Computed values

Boltzmann equation in r²SCAN+rVV10 gives Ge2Se3 (No. 166) (remark: without scattering by electrons; metallic, and in good metals electrons carry most of the heat; the lattice part leaves out scattering by electrons, so may be too high) a ratio of the largest to the smallest principal lattice thermal conductivity at room temperature in r2SCAN with van der Waals interactions of 4.91, a lattice thermal conductivity along the least conductive direction at room temperature (BTE, r2SCAN) of 0.81 W/m·K and an average κL at room temperature (BTE, r2SCAN) of 2.91 W/m·K.